At the r2SCAN level, TaNb3Ru2 [Cmmm] shows a hull distance of 62 meV/atom, a cohesive energy per atom of 6.89 eV/atom, a density of states at the Fermi energy of 0.45 per eV per atom, a band value of the electronic specific heat coefficient of 6.30 mJ/(mol K²), a density ρ of 11.16 g cm⁻³ and an E<sub>form</sub> (SOC) of -0.251 eV/atom.

At the r2SCAN level, Mg<sub>2</sub>CoGa [P6<sub>3</sub>/mmc, No. 194] shows a hull distance of 119 meV/atom, a cohesive energy per atom of 2.78 eV/atom, a density of states at the Fermi energy of 0.53 per eV per atom, a band value of the electronic specific heat coefficient of 4.96 mJ/(mol K²) and a density ρ of 4.41 g cm⁻³.

At the r2SCAN+U level, F6 W1 Yb1 [P1̄, No. 2] shows a hull distance of 14 meV/atom, a density of states at the Fermi energy of 0.59 per eV per atom, a band value of the electronic specific heat coefficient of 11.20 mJ/(mol K²) and a density ρ of 5.83 g cm⁻³.

At the r2SCAN level, Ca2CoIn8 [P4/mmm] shows a hull distance of 33 meV/atom, a cohesive energy per atom of 2.85 eV/atom, a density of states at the Fermi energy of 0.38 per eV per atom, a band value of the electronic specific heat coefficient of 9.8 mJ/(mol K²) and a density ρ of 6.78 g cm⁻³.

At the PBEsol+DMFT level, a (110) film of VFeGa (about 10 Å thick, with In for the outermost Ga) shows a Sommerfeld parameter γ of 8.001 mJ/(mol K²).

According to r2SCAN, PuMgNi<sub>2</sub>As<sub>2</sub> [P-3m1, No. 164] has a cohesive energy per atom of 4.08 eV/atom, a density of states at the Fermi energy of 0.74 per eV per atom, a band value of the electronic specific heat coefficient of 10.38 mJ/(mol K²), a density ρ of 9.01 g cm⁻³ and an E<sub>form</sub> (SOC) of -0.738 eV/atom.

At the r2SCAN level, CaFeSn<sub>3</sub> [I4mm, No. 107] shows a hull distance of 213 meV/atom, a cohesive energy per atom of 3.42 eV/atom, a density of states at the Fermi energy of 0.51 per eV per atom, a band value of the electronic specific heat coefficient of 6.00 mJ/(mol K²), a density ρ of 6.05 g cm⁻³ and an E<sub>form</sub> (SOC) of -0.117 eV/atom.

According to r2SCAN+rVV10, Rb<sub>4</sub>Zn<sub>7</sub>As<sub>7</sub> [Cmcm, No. 63] has a hull distance of 12 meV/atom, a cohesive energy per atom of 2.48 eV/atom, a density of states at the Fermi energy of 0.10 per eV per atom, a band value of the electronic specific heat coefficient of 4.1 mJ/(mol K²) and a density ρ of 4.93 g cm⁻³.

According to r2SCAN+rVV10, SrCuSb [I4<sub>1</sub>md, No. 109] has a hull distance of 59 meV/atom, a cohesive energy per atom of 3.73 eV/atom, a density of states at the Fermi energy of 0.17 per eV per atom, a band value of the electronic specific heat coefficient of 1.23 mJ/(mol K²), a density ρ of 5.84 g cm⁻³ and an E<sub>form</sub> (SOC) of -0.770 eV/atom.

At the PBEsol+DMFT level, a (110) film of Ti2WRh (about 9 Å thick, with Zr for the outermost Ti) shows a Sommerfeld parameter γ of 10.152 mJ/(mol K²).

According to r2SCAN, harmonic, at constant volume, ZnSc<sub>4</sub>N<sub>3</sub> [P6<sub>3</sub>/mmc, No. 194] has a lattice specific heat at 298 K in the harmonic approximation (r2SCAN) of 160.0 J/(mol K).

According to PET-OMAD-S (machine-learned potential), GeSi<sub>7</sub> [R3, No. 146] has a lowest zone-center optical phonon frequency (negative if imaginary) of 98.77 1/cm, an average linear thermal expansion coefficient at 300 K of 2.198 ×10⁻⁶ K⁻¹, a Grüneisen parameter at 300 K of 0.280, a heat capacity at constant pressure (300 K) of 168.48 J/(mol K) and a third-law entropy at 298.15 K of 197.92 J/(mol K).

According to PBEsol+DMFT, Cr<sub>5</sub>Ir [P4/mmm, No. 123] (-1% biaxial strain in the (100) plane) has a Sommerfeld parameter γ of 27.942 mJ/(mol K²).

At the PBEsol+DMFT level, AlCrNi<sub>2</sub>C [P4/mmm, No. 123] shows a Sommerfeld parameter γ of 32.410 mJ/(mol K²).

At the r2SCAN level, Gd2SiO5 [C2/c] shows a heat capacity C<sub>v</sub> at 50 K of 28.0 J/(mol K), a heat capacity C<sub>v</sub> at 100 K of 66.4 J/(mol K), a heat capacity C<sub>v</sub> at 200 K of 118.4 J/(mol K), a heat capacity C<sub>v</sub> at 298 K of 146.4 J/(mol K), a heat capacity C<sub>v</sub> at 600 K of 180.8 J/(mol K) and a heat capacity C<sub>v</sub> at 1000 K of 192.0 J/(mol K).

At the r2SCAN+rVV10 level, amorphous 80.8ZnO–15.5WO<sub>3</sub>–3.6In<sub>2</sub>O<sub>3</sub> (mol%) (remark: a learned potential made the glass) shows a S<sub>vib</sub>(300 K) of 2.79 k_B per atom and a zero-point energy of 61.8 meV/atom.